[r²SCAN+rVV10 and r²SCAN] C5H9LuN2O8 (C2221): frequency of the most intense Raman mode = 79 cm-1, percentage share of the strongest Raman line in the spectrum's area = 9, scattering efficiency of the strongest Raman line = 54 ×10⁻⁹ per cm per sr, Raman scattering efficiency dS/dΩ summed over all modes = 620 ×10⁻⁹ per cm per sr, average electronic contribution to the dielectric constant = 2.53
[r2SCAN] Nb2RuPdSn2 (I-42d): frequency of the most intense Raman mode = 183 cm-1, percentage share of the strongest Raman line in the spectrum's area = 29, scattering efficiency of the strongest Raman line = 9700 ×10⁻⁹ per cm per sr, Raman scattering efficiency dS/dΩ summed over all modes = 33000 ×10⁻⁹ per cm per sr, average electronic contribution to the dielectric constant = 23.98